DFT results

Hf₃ZrO₈ (#21) | MACE-MPA-0 (machine-learned potential) | cell volume 346.6 Å³ | number of atoms in the cell 24
NbTa₅ (#166) | MACE-MPA-0 (machine-learned potential) | volume of the conventional unit cell (hexagonal axes) 338.0 Å³ | number of formula units Z 3 | volume per atom 18.78 Å³
KCsGe₂F₆ (#6) | r2SCAN+D3(BJ)-ATM+SOC | cell volume 198.4 Å³ | number of formula units Z 1
GaCdPdBa (#160) | HSE06 | cell volume V (hexagonal axes) 323.0 Å³ | number of formula units Z 3
CrGaSbO₆ (#102) | r2SCAN+U | unit cell volume (Z = 2) 185.6 Å³ | volume per atom 10.31 Å³
Sn₂AuAg₂ (#156) | SOGGA | unit cell volume (Z = 1) 105.1 Å³
NaICl₂ (#166) | HSE03 | volume of the conventional unit cell (hexagonal axes, 12 atoms) 383.6 Å³
Pu2InGe (P4/mmm) | PBEsol (remark: not the ground state) | volume of the conventional unit cell 89.76 Å³ | number of formula units Z 1 | volume per atom 22.44 Å³
CrW₂Ta₂Ti (#12) | SevenNet-l3i5 (machine-learned potential) | cell volume (Z = 2) 196.6 Å³
BN (P-6m2) | rev-vdW-DF2 | cell volume V (Z = 2) 35.51 Å³
W₃Ta₅ (#123) | r2SCAN+rVV10 | unit cell volume 135.7 Å³ | number of formula units Z 1
CrF₃ (#167) | r2SCAN+U | unit cell volume (hexagonal axes, Z = 6) 281.0 Å³
C₆H₄N₂O₂S₃ (#14) | r2SCAN+rVV10 | cell volume V (68 atoms) 842.5 Å³ | volume per atom 12.39 Å³
CsCuCl₃O₄ (#63) | r2SCAN | volume of the unit cell (Z = 4) 786.6 Å³
Ta5W (P-3m1) | EAM (force field) | unit cell volume (Z = 1) 105.5 Å³
GaCuSe₂ (#121) | PET-MAD-S 1.6 (machine-learned potential) | conventional cell volume 381.9 Å³ | number of formula units Z 4